First-principles data

Formula; Space group; Theory; Cell volume V (hexagonal axes) [Å³]; Number of atoms in the cell
InScO3; #155; SevenNet-l3i5 (machine-learned potential); 378.8; 30